BaSr$_{2}$CaO$_{4}$ [P4/mmm]; rigid-ion Morse (force field) (remark: doubtful: the cell and its end members may not have kept one structure); mixing enthalpy with respect to Pm$\bar{3}$m BaSr$_{3}$O$_{4}$ and Pm$\bar{3}$m BaCa$_{3}$O$_{4}$ 19.36 meV/atom